Simulation summary

Q: What does r2SCAN give for orthorhombic ScAlGe (#63)?
A: The average interband ε2 from 800 to 2500 nm is 26.4, the average C_abs/V of a small sphere in water (λ = 700–1350 nm) is 4.2 μm² per μm³ and the average C_abs/V of a small sphere in water (λ = 400–700 nm) is 12.0 μm² per μm³.